Simulation summary

compound; symmetry; theory; result
Mn13Fe3; Amm2; r2SCAN; "logarithmic volume derivative of the magnetic moment 0.70; incompressibility K 87.5 GPa"
BaAg2VSe3S; P1; r2SCAN+rVV10; "logarithmic volume derivative of the magnetic moment -0.19; incompressibility K 40.1 GPa"
rhombohedral Zr2NiAl3; #166; r2SCAN; "logarithmic volume derivative of the magnetic moment 1.22; incompressibility K 131 GPa"
cubic YbPtSb; #216; r2SCAN; "logarithmic volume derivative of the magnetic moment -0.77; incompressibility K 96.6 GPa"
orthorhombic Ca3MnN4; #62; r2SCAN; logarithmic volume derivative of the magnetic moment 0.40
cubic LaCu3O4; #223; r2SCAN; "logarithmic volume derivative of the magnetic moment 0.39; incompressibility K 164 GPa"
tetragonal RbKFe2P2; #99; r2SCAN+rVV10; "logarithmic volume derivative of the magnetic moment 0.31; incompressibility K 12.9 GPa"
MgMn4GaC2; P-6m2; r2SCAN; "logarithmic volume derivative of the magnetic moment 0.64; incompressibility K 127 GPa"
monoclinic Bi2MgIrO6; #14; r2SCAN; "logarithmic volume derivative of the magnetic moment 0.06; incompressibility K 106 GPa"
rhombohedral Sc2Zr3; #166; r2SCAN; "logarithmic volume derivative of the magnetic moment 1.88; incompressibility K 71.1 GPa"
monoclinic Ni5Al; #12; r2SCAN; "logarithmic volume derivative of the magnetic moment 1.44; incompressibility K 204 GPa"
tetragonal Hf2TiRu; #123; r2SCAN; "logarithmic volume derivative of the magnetic moment 0.76; incompressibility K 137 GPa"
Sr2MgReO6; C2/m; r2SCAN; "logarithmic volume derivative of the magnetic moment 0.07; incompressibility K 146 GPa"
tetragonal Sc4Ge2O; #139; r2SCAN; "logarithmic volume derivative of the magnetic moment 0.49; incompressibility K 102 GPa"
rhombohedral CeMg2Ni9; #166; r2SCAN; "logarithmic volume derivative of the magnetic moment 2.25; incompressibility K 148 GPa"
Sc12Fe6Bi; Im-3; r2SCAN; "logarithmic volume derivative of the magnetic moment 1.29; incompressibility K 70.7 GPa"